Simulation summary

Task: estimate the r²SCAN+rVV10 result for tetragonal Ba2GeSb4S10 (P42/mbc).
Answer: root-mean-square displacement of Ba along one axis at 298 K 0.125 Å, root-mean-square displacement of Ge along one axis at 298 K 0.107 Å, root-mean-square displacement of Sb along one axis at 298 K 0.123 Å and root-mean-square displacement of S along one axis at 298 K 0.124 Å

Task: estimate the r²SCAN+U result for monoclinic LiMn(SO4)(OH) (P21/c).
Answer: root-mean-square displacement of Li along one axis at 298 K 0.125 Å, root-mean-square displacement of Mn along one axis at 298 K 0.096 Å, root-mean-square displacement of H along one axis at 298 K 0.154 Å, root-mean-square displacement of S along one axis at 298 K 0.085 Å and root-mean-square displacement of O along one axis at 298 K 0.108 Å

Task: estimate the DFT-r2SCAN result for tetragonal V5Sb4 (vanadium antimonide) (I4/m).
Answer: root-mean-square displacement of V along one axis at 298 K 0.079 Å and root-mean-square displacement of Sb along one axis at 298 K 0.079 Å

Task: estimate the DFT-r2SCAN result for Ti7TaN8 (Fm-3m).
Answer: root-mean-square displacement of Ti along one axis at 298 K 0.060 Å, root-mean-square displacement of Ta along one axis at 298 K 0.052 Å and root-mean-square displacement of N along one axis at 298 K 0.057 Å

Task: estimate the DFT-r2SCAN result for BaZnOSe (Cmcm).
Answer: root-mean-square displacement of Ba along one axis at 298 K 0.099 Å, root-mean-square displacement of Zn along one axis at 298 K 0.090 Å, root-mean-square displacement of O along one axis at 298 K 0.124 Å and root-mean-square displacement of Se along one axis at 298 K 0.095 Å

Q: What does DFT-r2SCAN give for trigonal Ba3MgIr2O9 (barium magnesium iridium oxide) (P-3m1)?
A: The root-mean-square displacement of Ba along one axis at 298 K is 0.073 Å, the root-mean-square displacement of Mg along one axis at 298 K is 0.074 Å, the root-mean-square displacement of Ir along one axis at 298 K is 0.050 Å and the root-mean-square displacement of O along one axis at 298 K is 0.082 Å.

Q: What does DFT-r2SCAN give for monoclinic Ca2Hf3O8 (calcium hafnium oxide) (C2/m)?
A: The root-mean-square displacement of Ca along one axis at 298 K is 0.081 Å, the root-mean-square displacement of Hf along one axis at 298 K is 0.067 Å and the root-mean-square displacement of O along one axis at 298 K is 0.080 Å.

Q: What does r²SCAN+rVV10 give for GeS (P21/m)?
A: The root-mean-square displacement of Ge along one axis at 298 K is 0.119 Å and the root-mean-square displacement of S along one axis at 298 K is 0.116 Å.

Q: What does DFT-r2SCAN give for hexagonal perovskite Ba5Nb4O15?
A: The root-mean-square displacement of Ba along one axis at 298 K is 0.083 Å, the root-mean-square displacement of Nb along one axis at 298 K is 0.062 Å and the root-mean-square displacement of O along one axis at 298 K is 0.092 Å.

Task: estimate the r²SCAN+U result for γ-MnO2 (C2/m).
Answer: root-mean-square displacement of Mn along one axis at 298 K 0.052 Å and root-mean-square displacement of O along one axis at 298 K 0.066 Å

Task: estimate the DFT-r2SCAN result for trigonal CdSb2O6 (P-31m).
Answer: root-mean-square displacement of Cd along one axis at 298 K 0.082 Å, root-mean-square displacement of Sb along one axis at 298 K 0.064 Å and root-mean-square displacement of O along one axis at 298 K 0.081 Å

Q: What does DFT-r2SCAN give for YbCuBi (P63mc)?
A: The root-mean-square displacement of Yb along one axis at 298 K is 0.104 Å, the root-mean-square displacement of Cu along one axis at 298 K is 0.139 Å and the root-mean-square displacement of Bi along one axis at 298 K is 0.091 Å.

Q: What does DFT-r2SCAN give for CrSiAsO (Pmc21)?
A: The root-mean-square displacement of Cr along one axis at 298 K is 0.080 Å, the root-mean-square displacement of Si along one axis at 298 K is 0.093 Å, the root-mean-square displacement of As along one axis at 298 K is 0.082 Å and the root-mean-square displacement of O along one axis at 298 K is 0.087 Å.

Q: What does DFT-r2SCAN give for monoclinic SrAl2GeO6 (C2/c)?
A: The root-mean-square displacement of Sr along one axis at 298 K is 0.104 Å, the root-mean-square displacement of Al along one axis at 298 K is 0.080 Å, the root-mean-square displacement of Ge along one axis at 298 K is 0.082 Å and the root-mean-square displacement of O along one axis at 298 K is 0.104 Å.

Task: estimate the DFT-r2SCAN result for Cu3Au-type ScPt3.
Answer: root-mean-square displacement of Sc along one axis at 298 K 0.067 Å and root-mean-square displacement of Pt along one axis at 298 K 0.061 Å

Task: estimate the r²SCAN+rVV10 result for orthorhombic Ba2ZnAs2 (barium zinc arsenide) (Cmc21).
Answer: root-mean-square displacement of Ba along one axis at 298 K 0.115 Å, root-mean-square displacement of Zn along one axis at 298 K 0.120 Å and root-mean-square displacement of As along one axis at 298 K 0.108 Å

Q: What does DFT-r2SCAN give for cubic intermetallic Rb10SrSn12 (I-43m)?
A: The root-mean-square displacement of Rb along one axis at 298 K is 0.190 Å, the root-mean-square displacement of Sr along one axis at 298 K is 0.112 Å and the root-mean-square displacement of Sn along one axis at 298 K is 0.148 Å.

Task: estimate the r²SCAN+U+rVV10 result for Ni3(PO4)2·8H2O (C2/m).
Answer: root-mean-square displacement of Ni along one axis at 298 K 0.080 Å, root-mean-square displacement of H along one axis at 298 K 0.157 Å, root-mean-square displacement of P along one axis at 298 K 0.073 Å and root-mean-square displacement of O along one axis at 298 K 0.098 Å

Task: estimate the DFT-r2SCAN result for M'-LuTaO4 (P2/c).
Answer: root-mean-square displacement of Lu along one axis at 298 K 0.065 Å, root-mean-square displacement of Ta along one axis at 298 K 0.057 Å and root-mean-square displacement of O along one axis at 298 K 0.078 Å

Task: estimate the DFT-r2SCAN result for rhombohedral Mg2AlCr3S8 (magnesium aluminum chromium sulfide) (R-3m).
Answer: root-mean-square displacement of Mg along one axis at 298 K 0.091 Å, root-mean-square displacement of Al along one axis at 298 K 0.087 Å, root-mean-square displacement of Cr along one axis at 298 K 0.077 Å and root-mean-square displacement of S along one axis at 298 K 0.083 Å

Task: estimate the r²SCAN+rVV10 result for orthorhombic Ba3AlSb3 (barium aluminum antimonide) (Cmce).
Answer: root-mean-square displacement of Ba along one axis at 298 K 0.120 Å, root-mean-square displacement of Al along one axis at 298 K 0.108 Å and root-mean-square displacement of Sb along one axis at 298 K 0.114 Å

Task: estimate the DFT-r2SCAN result for orthorhombic ZnGeO3 (Pnma).
Answer: root-mean-square displacement of Zn along one axis at 298 K 0.078 Å, root-mean-square displacement of Ge along one axis at 298 K 0.053 Å and root-mean-square displacement of O along one axis at 298 K 0.072 Å

Q: What does DFT-r2SCAN give for thortveitite-type Lu2Si2O7?
A: The root-mean-square displacement of Lu along one axis at 298 K is 0.065 Å, the root-mean-square displacement of Si along one axis at 298 K is 0.063 Å and the root-mean-square displacement of O along one axis at 298 K is 0.087 Å.

Task: estimate the r²SCAN+rVV10 result for monoclinic HfSe3 (hafnium selenide) (P21/m).
Answer: root-mean-square displacement of Hf along one axis at 298 K 0.082 Å and root-mean-square displacement of Se along one axis at 298 K 0.100 Å

Task: estimate the r²SCAN+rVV10 result for rhombohedral TaSb3S8 (R-3m).
Answer: root-mean-square displacement of Ta along one axis at 298 K 0.112 Å, root-mean-square displacement of Sb along one axis at 298 K 0.111 Å and root-mean-square displacement of S along one axis at 298 K 0.114 Å

Task: estimate the r²SCAN+rVV10 result for PdSiSeS2 (C2/m).
Answer: root-mean-square displacement of Pd along one axis at 298 K 0.106 Å, root-mean-square displacement of Si along one axis at 298 K 0.108 Å, root-mean-square displacement of Se along one axis at 298 K 0.109 Å and root-mean-square displacement of S along one axis at 298 K 0.115 Å

Task: estimate the r²SCAN+U result for triclinic SrNi2(PO4)2 (P-1).
Answer: root-mean-square displacement of Sr along one axis at 298 K 0.088 Å, root-mean-square displacement of Ni along one axis at 298 K 0.082 Å, root-mean-square displacement of P along one axis at 298 K 0.069 Å and root-mean-square displacement of O along one axis at 298 K 0.090 Å

Task: estimate the r²SCAN+U result for SmCrO3 (Pnma).
Answer: root-mean-square displacement of Sm along one axis at 298 K 0.064 Å, root-mean-square displacement of Cr along one axis at 298 K 0.053 Å and root-mean-square displacement of O along one axis at 298 K 0.072 Å

Q: What does r²SCAN+rVV10 give for WMoSe3S (P-6m2)?
A: The root-mean-square displacement of W along one axis at 298 K is 0.064 Å, the root-mean-square displacement of Mo along one axis at 298 K is 0.065 Å, the root-mean-square displacement of Se along one axis at 298 K is 0.072 Å and the root-mean-square displacement of S along one axis at 298 K is 0.073 Å.

Task: estimate the DFT-r2SCAN result for rhombohedral Y6RuO12 (yttrium ruthenium oxide) (R-3).
Answer: root-mean-square displacement of Y along one axis at 298 K 0.069 Å, root-mean-square displacement of Ru along one axis at 298 K 0.057 Å and root-mean-square displacement of O along one axis at 298 K 0.082 Å

Q: What does r²SCAN+U give for monoclinic Ba3MnSb2O9 (C2/c)?
A: The root-mean-square displacement of Ba along one axis at 298 K is 0.092 Å, the root-mean-square displacement of Mn along one axis at 298 K is 0.074 Å, the root-mean-square displacement of Sb along one axis at 298 K is 0.064 Å and the root-mean-square displacement of O along one axis at 298 K is 0.105 Å.

Q: What does r²SCAN+rVV10 give for trigonal Bi2Te (bismuth telluride) (P-3m1)?
A: The root-mean-square displacement of Bi along one axis at 298 K is 0.126 Å and the root-mean-square displacement of Te along one axis at 298 K is 0.118 Å.